Calculated properties

Q: What does HSE06+D3 give for FeInIrS5 (P2/m, #10)?
A: The total spin moment is 0.00 μB per formula unit.

Task: estimate the r2SCAN+U result for Cu4O2(SeO4)F2 (C2, #5).
Answer: total spin moment 0.00 μB per formula unit

Q: What does r2SCAN give for Mo3Cr5 (Cmmm, #65)?
A: The total spin moment is 0.00 μB per formula unit.

Task: estimate the r2SCAN result for Ru5Al3 (Cmmm) (remark: not the ground state).
Answer: total spin moment 2.24 μB per formula unit

Task: estimate the LDA result for Ba2IrNiO6 (Fm-3m, #225) (remark: other calculations of this phase find no net moment).
Answer: total spin moment 4.04 μB per formula unit

Q: What does AM05 give for Sr2CoOsO6 (I4/m, #87) (remark: other calculations of this phase find no net moment)?
A: The total spin moment is 4.30 μB per formula unit.

Q: What does r2SCAN give for WMn5Al2 (P4/mmm, #123)?
A: The total spin moment is 0.00 μB per formula unit.

Q: What does PBE give for V9Co2As4 (P4/mbm)?
A: The total spin moment is 0.01 μB per formula unit.

Q: What does r2SCAN give for NaLaTc2O6 (Pmc21)?
A: The total spin moment is 0.00 μB per formula unit.

Q: What does r2SCAN+U give for Cu2Pd2O3 (I4_1/amd, #141)?
A: The total spin moment is 0.00 μB per formula unit.

Q: What does r2SCAN give for CeCo2Si2 (I4/mmm)?
A: The total spin moment is 0.41 μB per formula unit.

Task: estimate the r2SCAN+D4 result for BiAsI5Cl (P-1, #2).
Answer: total spin moment 0.00 μB per formula unit

Task: estimate the rSCAN result for VNiSi (F-43m, #216) (remark: another spin order may be lower).
Answer: total spin moment 0.99 μB per formula unit

Q: What does r2SCAN+U give for AlCrSbO6 (P4_2nm, #102)?
A: The total spin moment is 0.00 μB per formula unit.

Task: estimate the r2SCAN result for Na5BaBi2 (I4_1/amd, #141).
Answer: total spin moment 0.00 μB per formula unit

Task: estimate the r2SCAN result for La2Al2Si3 (R-3m).
Answer: total spin moment 0.00 μB per formula unit

Q: What does r2SCAN give for beta-sodium aluminate?
A: The total spin moment is 0.00 μB per formula unit.

Task: estimate the r2SCAN+rVV10 result for Ba5Bi3O (I4/mcm, #140).
Answer: total spin moment 0.00 μB per formula unit

Q: What does r2SCAN give for YB3O6 (Ibam)?
A: The total spin moment is 0.00 μB per formula unit.

Q: What does r2SCAN+rVV10 give for AuCl (gold(I) chloride) (Cmme, #67)?
A: The total spin moment is 0.00 μB per formula unit.

Task: estimate the r2SCAN result for Ag2SiF6 (C2/m).
Answer: total spin moment 0.00 μB per formula unit

Q: What does r2SCAN give for NaBeP (P6_3/mmc, #194)?
A: The total spin moment is 0.00 μB per formula unit.

Q: What does r2SCAN give for Cu17In2 (R-3m, #166)?
A: The total spin moment is 0.00 μB per formula unit.

Task: estimate the r2SCAN result for Mn5Al (Cmmm, #65) (remark: doubtful).
Answer: total spin moment 2.33 μB per formula unit

Task: estimate the r2SCAN result for LiTaIrAl (F-43m, #216).
Answer: total spin moment 0.00 μB per formula unit

Q: What does HSE06 give for Fe2MnGeN (I4/mcm, #140) (remark: doubtful: the run may have ended in a false, metastable or unconverged electronic or spin state)?
A: The total spin moment is 3.05 μB per formula unit.

Q: What does PBEsol give for Tl7Fe2F11 (Pm, #6)?
A: The total spin moment is 0.00 μB per formula unit.

Q: What does HSE06 give for SrPbZrVO6 (F-43m, #216) (remark: another spin order may be lower)?
A: The total spin moment is 1.0 μB per formula unit.

Task: estimate the B3LYP result for cubic Laves phase ZrFe2.
Answer: total spin moment 4.01 μB per formula unit

Task: estimate the r2SCAN result for RbOsO4 (I4_1/a, #88).
Answer: total spin moment 0.00 μB per formula unit

Task: estimate the r2SCAN result for InSnTaO6 (P321, #150).
Answer: total spin moment 0.00 μB per formula unit

Q: What does r2SCAN give for CaYb2O4 (Pnma, #62)?
A: The total spin moment is 2.00 μB per formula unit.